Simulation summary

compound & space group & theory & result \\
\hline
NiNbO4 & C2/m & r2SCAN+rVV10 & unit cell volume (Z = 4) 284.0 Å³ \\
LaAlTa2O8 & Imm2 & DFT-HSE06 & unit cell volume (24 atoms) 314.6 Å³ \\
defect chalcopyrite ZnGa2S4 & I-4 & r2SCANh & unit cell volume (Z = 2) 292.9 Å³ \\
Ti2VTeSe4 & P-1 & r2SCAN+rVV10 & unit cell volume (64 atoms) 1398 Å³; volume per atom 21.85 Å³ \\
Rb2PdSe2 & Immm & HSEsol & unit cell volume (Z = 2) 285.1 Å³ \\
tetragonal SmAgAs$_{2}$ & P4/nmm & DFT-r2SCAN & unit cell volume 169.4 Å³; number of atoms in the cell 8 \\
tetragonal AlGaSb$_{2}$ & P$\bar{4}$m2 & DFT-PBE & unit cell volume 119.9 Å³; number of formula units Z 1 \\
Ag3AsS4 & Pmn21 & MACE-MPA-0 (machine-learned potential) & unit cell volume 375.0 Å³; number of formula units Z 2 \\
orthorhombic Sr$_{2}$Ir$_{3}$Sb$_{4}$ & Fmmm & DFT-r2SCAN & unit cell volume 865.4 Å³; number of formula units Z 4 \\
2H epsilon-gallium(II) selenide & - & PBE+D3(BJ) & unit cell volume 196.3 Å³; number of formula units Z 4 \\
rhombohedral Zr$_{2}$V$_{3}$Mo & R$\bar{3}$m & DFT-r2SCAN & unit cell volume (hexagonal axes, Z = 3) 306.0 Å³ \\
1T-molybdenum(IV) sulfide & - & r2SCAN+rVV10 & unit cell volume (Z = 1) 53.58 Å³; volume per atom 17.86 Å³ \\
orthorhombic LaYMgO$_{4}$ & Pnma & r2SCAN+rVV10 & unit cell volume 430.4 Å³; number of formula units Z 4 \\
rhombohedral Ga$_{3}$SiCl$_{6}$ & R3 & r2SCAN+D4 & unit cell volume (hexagonal axes) 1720 Å³; number of formula units Z 6; volume per atom 28.66 Å³ \\
Rb3AuPb4 & Pmmn & DFT-r2SCAN & unit cell volume (Z = 2) 664.2 Å³ \\
trigonal Ni$_{3}$AlSi$_{2}$ & P$\bar{3}$m1 & DFT-r2SCAN & unit cell volume 66.48 Å³; number of atoms in the cell 6; volume per atom 11.08 Å³ \\
trigonal Rb$_{4}$Hf$_{5}$O$_{12}$ & P$\bar{3}$m1 & DFT-r2SCAN & unit cell volume (Z = 1) 308.1 Å³ \\
orthorhombic Ga$_{4}$NAs$_{3}$ & Amm2 & DFT-PBEsol & unit cell volume 312.2 Å³; number of atoms in the cell 16 \\
orthorhombic NbVO$_{5}$ & Pmn2$_{1}$ & HSE06+D3(BJ) & unit cell volume 179.6 Å³; number of formula units Z 2; volume per atom 12.83 Å³ \\
HfZrO4 & I41/a & DFT-PBE & unit cell volume 274.5 Å³; number of atoms in the cell 24; volume per atom 11.44 Å³ \\
SrGeF & R-3m & DFT-r2SCAN & unit cell volume (hexagonal axes, Z = 6) 376.0 Å³ \\
HgCrO4 & Cmcm & DFT-r2SCAN & unit cell volume (Z = 4) 359.8 Å³ \\
monoclinic AgMgCuSe$_{2}$ & P2/c & MS-B86bl & unit cell volume (Z = 2) 228.5 Å³ \\
Ba2NbZrO6 & P4/mmm & MACE-MPA-0 (machine-learned potential) & unit cell volume 148.7 Å³; number of formula units Z 1 \\
La2ScZn & P4mm & DFT-PBEsol & unit cell volume (4 atoms) 103.7 Å³ \\
BaGa2Te2Se2 & Cccm & r2SCAN+rVV10 & unit cell volume 899.9 Å³; number of atoms in the cell 28 \\
monoclinic KRaSiO$_{3}$(OH) & P2$_{1}$ & DFT-r2SCAN & unit cell volume (16 atoms) 254.7 Å³ \\
tetragonal LaRu$_{2}$Si$_{2}$B & P4/mmm & SCAN & unit cell volume (Z = 1) 92.56 Å³ \\
YMn6Ge6 & P6/mmm & SevenNet-l3i5 (machine-learned potential) & unit cell volume (13 atoms) 190.0 Å³ \\
orthorhombic ordered ZnSn$_{0.5}$Ge$_{0.5}$As$_{2}$ & Fmm2 & DFT-PBEsol & unit cell volume (32 atoms) 758.2 Å³ \\
tetragonal Sc$_{2}$AlN$_{3}$ & I4/mmm & SevenNet-l3i5 (machine-learned potential) & unit cell volume 127.9 Å³; number of formula units Z 2 \\
trigonal NaAg$_{3}$C$_{2}$O$_{6}$ & P$\bar{3}$m1 & MACE-MPA-0+D3(BJ) (machine-learned potential) & unit cell volume (Z = 1) 162.8 Å³ \\